Crystal, Symmetry, Method, Magnetic moment [μB per formula unit]
Cs5K2Fe2F11, Cm, r2SCAN+U, 0.00
tetragonal LaSbV₂O₈, "I-4m2, no. 119", PBE+U, 0.00